Simulation summary

ScGa2Al6 (C2/m); DFT-r2SCAN; E above hull 99 meV per atom; E_coh 3.60 eV per atom; electronic density of states at the Fermi level N(EF) 0.44 per eV per atom; unenhanced Sommerfeld coefficient γ 9.27 mJ/(mol K²); volumetric mass density 3.81 g cm⁻³
Y6Te3SeS2 (C2/m); r2SCAN+rVV10; E above hull 38 meV per atom; E_coh 5.44 eV per atom; electronic density of states at the Fermi level N(EF) 0.30 per eV per atom; unenhanced Sommerfeld coefficient γ 8.6 mJ/(mol K²); volumetric mass density 5.80 g cm⁻³; ΔEf with SOC -1.895 eV per atom
W2Mo (Cmcm), (001) surface, 8.9 Å film; PBEsol+DMFT; Sommerfeld parameter γ 5.964 mJ/(mol K²)
MoTa2Si6 (C222); PBEsol+DMFT; Sommerfeld parameter γ 5.931 mJ/(mol K²)
PtNi (R-3m), (10-10) plane strained biaxially by +2.25%, remaining dimensions unchanged; PBEsol+DMFT; Sommerfeld parameter γ 28.10 mJ/(mol K²) [experiment: unstrained Pt0.5Ni0.5 (alloy, disordered fcc, Fm-3m): Sommerfeld coefficient = 12.81 mJ/(mol K²) (polycrystal, disordered, low-temperature specific heat)]
ZrHf5C6 (C2/m); DFT-r2SCAN; E above hull 2 meV per atom; E_coh 8.00 eV per atom; electronic density of states at the Fermi level N(EF) 0.12 per eV per atom; unenhanced Sommerfeld coefficient γ 3.4 mJ/(mol K²); volumetric mass density 11.61 g cm⁻³; ΔEf with SOC -1.071 eV per atom
Ti5As3 (P63/mcm); DFT-r2SCAN; E above hull 38 meV per atom; E_coh 4.97 eV per atom; electronic density of states at the Fermi level N(EF) 0.66 per eV per atom; unenhanced Sommerfeld coefficient γ 12.48 mJ/(mol K²); volumetric mass density 6.07 g cm⁻³
ZrSc4Sb5 (Immm); r2SCAN+rVV10; E above hull 12 meV per atom; E_coh 4.74 eV per atom; electronic density of states at the Fermi level N(EF) 0.25 per eV per atom; unenhanced Sommerfeld coefficient γ 6.0 mJ/(mol K²); volumetric mass density 5.85 g cm⁻³; ΔEf with SOC -1.060 eV per atom
CuAg3Co2 (P3m1); PBEsol+DMFT; Sommerfeld parameter γ 124.14 mJ/(mol K²)
MnHfC (P-62m); PBEsol+DMFT; Sommerfeld parameter γ 4.989 mJ/(mol K²)
Ce2Tl5F12 (C2/m); r2SCAN+U; E above hull 26 meV per atom; electronic density of states at the Fermi level N(EF) 0.53 per eV per atom; unenhanced Sommerfeld coefficient γ 23.6 mJ/(mol K²); volumetric mass density 6.75 g cm⁻³; density of states at the Fermi energy including spin-orbit interaction 0.53 per eV per atom
Co2NdB2 (I4/mmm), (100) surface, t_film = 3.5 Å; PBEsol+DMFT; Sommerfeld parameter γ 53.80 mJ/(mol K²)
In2LaSr2Sb4 (C2/m); r2SCAN+rVV10; E above hull 106 meV per atom; E_coh 3.59 eV per atom; electronic density of states at the Fermi level N(EF) 0.48 per eV per atom; unenhanced Sommerfeld coefficient γ 10.17 mJ/(mol K²); volumetric mass density 5.83 g cm⁻³; ΔEf with SOC -0.856 eV per atom
NiCu5Ga2 (P4/mmm); DFT-r2SCAN; E above hull 40 meV per atom; E_coh 3.85 eV per atom; electronic density of states at the Fermi level N(EF) 0.37 per eV per atom; unenhanced Sommerfeld coefficient γ 6.88 mJ/(mol K²); volumetric mass density 8.97 g cm⁻³
Mo2VNb (P4/mmm); DFT-PBEsol; third-law entropy at 298.15 K 112.32 J/(mol K)
CuNi4Pt3 (I4/mmm), external pressure of 10 GPa; PBEsol+DMFT; Sommerfeld parameter γ 48.776 mJ/(mol K²)
NiLa2Sb (Pnma); PBEsol+DMFT; Sommerfeld parameter γ 9.496 mJ/(mol K²)
HfCrSe4 (C2/m); r2SCAN+rVV10; E above hull 71 meV per atom; E_coh 4.59 eV per atom; electronic density of states at the Fermi level N(EF) 0.44 per eV per atom; unenhanced Sommerfeld coefficient γ 6.18 mJ/(mol K²); volumetric mass density 6.52 g cm⁻³; ΔEf with SOC -1.057 eV per atom
AlAuTm (Pnma); DFT-r2SCAN (remark: 4f levels left out); E above hull 5 meV per atom; electronic density of states at the Fermi level N(EF) 0.47 per eV per atom; unenhanced Sommerfeld coefficient γ 3.33 mJ/(mol K²); volumetric mass density 10.89 g cm⁻³; ΔEf with SOC -0.894 eV per atom
PtCoSi (P4/nmm); PBEsol+DMFT; Sommerfeld parameter γ 7.710 mJ/(mol K²)
cesium metavanadate (CsVO3) (Pbcm); DFT-r2SCAN; Cv(50 K) 36.5 J/(mol K); Cv(100 K) 59.0 J/(mol K); Cv(200 K) 83.0 J/(mol K); Cv(298 K) 96.5 J/(mol K); Cv(600 K) 114.0 J/(mol K); Cv(1000 K) 120.5 J/(mol K)
VN2S6 (R3); PBEsol+DMFT; Sommerfeld parameter γ 12.663 mJ/(mol K²)
FeNbAs (P-62m); PBEsol+DMFT (remark: not the ground state); Sommerfeld parameter γ 21.396 mJ/(mol K²)
NiFeYGe2 (I-4m2); DFT-r2SCAN; E above hull 29 meV per atom; E_coh 4.81 eV per atom; electronic density of states at the Fermi level N(EF) 0.61 per eV per atom; unenhanced Sommerfeld coefficient γ 7.20 mJ/(mol K²); volumetric mass density 7.10 g cm⁻³
Ag3Pd6V (P21/m); DFT-r2SCAN; E above hull 24 meV per atom; E_coh 3.93 eV per atom; electronic density of states at the Fermi level N(EF) 0.67 per eV per atom; unenhanced Sommerfeld coefficient γ 15.9 mJ/(mol K²); volumetric mass density 10.87 g cm⁻³
CuIrScSi2 (I-4m2); DFT-r2SCAN; E above hull 64 meV per atom; E_coh 5.61 eV per atom; electronic density of states at the Fermi level N(EF) 0.59 per eV per atom; unenhanced Sommerfeld coefficient γ 6.90 mJ/(mol K²); volumetric mass density 7.84 g cm⁻³; ΔEf with SOC -0.725 eV per atom
WV4Nb (F-43m); DFT-r2SCAN; E above hull 0.0 meV per atom; E_coh 5.59 eV per atom; electronic density of states at the Fermi level N(EF) 0.26 per eV per atom; unenhanced Sommerfeld coefficient γ 3.66 mJ/(mol K²); volumetric mass density 9.14 g cm⁻³; ΔEf with SOC -0.075 eV per atom
Fe79B14W7 metallic glass; DFT-r2SCAN (remark: a learned potential made the glass); S_vib(300 K) 3.21 k_B per atom; zero-point vibrational energy 44.6 meV per atom
PtPd5As (P4/mmm); DFT-r2SCAN; E above hull 17 meV per atom; E_coh 4.37 eV per atom; electronic density of states at the Fermi level N(EF) 0.55 per eV per atom; unenhanced Sommerfeld coefficient γ 9.03 mJ/(mol K²); volumetric mass density 12.17 g cm⁻³; ΔEf with SOC -0.214 eV per atom
V2RuTe6 (C2/c); r2SCAN+rVV10; E above hull 206 meV per atom; E_coh 3.81 eV per atom; electronic density of states at the Fermi level N(EF) 0.29 per eV per atom; unenhanced Sommerfeld coefficient γ 6.21 mJ/(mol K²); volumetric mass density 6.24 g cm⁻³; ΔEf with SOC -0.290 eV per atom
Mo40Al23Y20Zr17 metallic glass; DFT-r2SCAN (remark: a learned potential made the glass); density of states N(EF) 0.79 per eV per atom; γ_band 2.3 ×10⁻⁴ k_B/K per atom
KBaZnF6 (P312); DFT-r2SCAN; E above hull 116 meV per atom; E_coh 3.94 eV per atom; electronic density of states at the Fermi level N(EF) 0.65 per eV per atom; unenhanced Sommerfeld coefficient γ 13.77 mJ/(mol K²); volumetric mass density 3.68 g cm⁻³